DFT results

Formula	Symmetry	Functional	Remark	Result
Ga0.5Sn0.23Zn0.18Zr0.09O1.57 glass	-	r²SCAN+rVV10	a learned potential made the glass	S_vib at T = 300 K 2.39 k_B per atom; zero-point energy 68.2 meV atom⁻¹
GdNi2P2	#139	PBEsol+DMFT at 600 K with a fixed double counting	-	relative DMFT spectral weight of the magnetic ions at the poorer gap edge (taken as 0 for no gap or a gap set by a wide band) 0.00 %; electronic heat capacity coefficient by DMFT 4.65 mJ/(mol K²)
MgAg5Ga6	C2/m	r2SCAN	-	energy above the hull (EAH) 73 meV atom⁻¹; E_coh per atom 2.73 eV/atom; density of states at the Fermi level 0.29 per eV per atom; band value of the electronic specific heat coefficient 8.2 mJ/(mol K²); theoretical density 7.80 g/cm3
SrMg2Zr3N6	#12	PBEsol	-	direction-averaged CLTE at 300 K 11.09 ×10⁻⁶ K⁻¹; overall Grueneisen parameter (T = 300 K) 2.163; isobaric heat capacity Cp at T = 300 K 246.1 J/(mol K); entropy (298.15 K) 241.6 J/(mol K)